First-principles data

cubic IrCdNaH$_6$ in F$\bar{4}$3m
functional: r2SCAN
lowest optical phonon at the zone centre (negative if imaginary): 68.81 cm⁻¹
mean electronic relative permittivity: 4.602
long-wavelength refractive index (mean over directions): 2.145
birefringence (extraordinary less ordinary index): 0.000

2H-silver aluminium oxide, +3% uniaxial strain along [0001], other dimensions held
functional: PBEsol+D3(BJ)
lowest optical phonon at the zone centre (negative if imaginary): 59.74 cm⁻¹
mean electronic relative permittivity: 6.189
long-wavelength refractive index (mean over directions): 2.488
birefringence (extraordinary less ordinary index): -0.082

rhombohedral ZnHg$_3$CdS$_5$ in R3m, at 1.5 GPa
functional: PBEsol
lowest optical phonon at the zone centre (negative if imaginary): 18.81 cm⁻¹

monoclinic La$_2$MgGeO$_6$ in C2/m
functional: PBEsol
lowest optical phonon at the zone centre (negative if imaginary): 75.37 cm⁻¹
mean electronic relative permittivity: 4.779
long-wavelength refractive index (mean over directions): 2.186

BaAg2Si2 in I4/mmm
functional: rev-vdW-DF2
lowest optical phonon at the zone centre (negative if imaginary): 69.67 cm⁻¹

tetragonal Zn$_2$SnCdTe$_4$ in I$\bar{4}$
functional: PBEsol
lowest optical phonon at the zone centre (negative if imaginary): 25.06 cm⁻¹

AgYSn2 in P4/mmm, on the lattice of MgYSn2
functional: PET-MAD-S 1.6 (machine-learned potential)
lowest optical phonon at the zone centre (negative if imaginary): 40.91 cm⁻¹

tetragonal strontium molybdate(VI)
functional: r2SCAN+D3(BJ)-ATM
lowest optical phonon at the zone centre (negative if imaginary): 96.36 cm⁻¹
mean electronic relative permittivity: 3.483
long-wavelength refractive index (mean over directions): 1.866
birefringence (extraordinary less ordinary index): 0.003
measured: refractive index = 1.91 (at 589 nm)

cubic AlCoMn$_2$ in F$\bar{4}$3m
functional: PET-OMat-S+D3(BJ) (machine-learned potential)
lowest optical phonon at the zone centre (negative if imaginary): 244.4 cm⁻¹

rhombohedral Ga$_3$InZn$_2$O$_8$ in R$\bar{3}$m
functional: PBEsol
lowest optical phonon at the zone centre (negative if imaginary): 100.8 cm⁻¹
mean electronic relative permittivity: 4.417
long-wavelength refractive index (mean over directions): 2.102

AuIn2SnBi in P3m1
functional: HSE06
lowest optical phonon at the zone centre (negative if imaginary): 42.90 cm⁻¹

SrRuRhSi2 in I-4m2
functional: PET-OMat-S (machine-learned potential)
lowest optical phonon at the zone centre (negative if imaginary): 127.4 cm⁻¹